Computed values

We ran PBEsol+DMFT on Rh3Cu4 (I4/mmm) and found that its electronic specific-heat coefficient γ is 19.257 mJ/(mol K²). We ran PBEsol+DMFT on Ni2SnSeS2 (C2/m) and found that its electronic specific-heat coefficient γ is 17.910 mJ/(mol K²). We ran PBEsol+DMFT on V4N (Pm-3m) and found that its electronic specific-heat coefficient γ is 20.395 mJ/(mol K²). When RuCo5Cu2 (P-6m2) (+3.38% shear strain between [11-20] and [0001]) is calculated with PBEsol+DMFT, the electronic specific-heat coefficient γ is 82.08 mJ/(mol K²). We ran PBEsol+DMFT on V2Nb2CN3 (Pm) and found that its electronic specific-heat coefficient γ is 14.488 mJ/(mol K²). We ran PBEsol+DMFT on FeCo4Sn5 (P4/mmm) and found that its electronic specific-heat coefficient γ is 49.54 mJ/(mol K²). We ran PBEsol+DMFT on the (10-10) surface of Fe3Al2Si (P63/mmc) (4.1 Å film) and found that its electronic specific-heat coefficient γ is 119.34 mJ/(mol K²). We ran PBEsol+DMFT on the (10-10) surface of Sc3NiAl5 (P-62m) (5.8 Å film) and found that its electronic specific-heat coefficient γ is 26.505 mJ/(mol K²). When a (111)-oriented In2Ti6O surface (Fm-3m) (4.8-Å-thick slab) is calculated with PBEsol+DMFT, the electronic specific-heat coefficient γ is 58.824 mJ/(mol K²). When NiRu2W (P4/mmm) is calculated with PBEsol+DMFT, the electronic specific-heat coefficient γ is 6.572 mJ/(mol K²). We ran PBEsol+DMFT on Nb4NiP (P4/mcc) and found that its electronic specific-heat coefficient γ is 12.234 mJ/(mol K²). When CuPdHfGe2 (I-4m2) is calculated with PBEsol+DMFT, the electronic specific-heat coefficient γ is 3.180 mJ/(mol K²).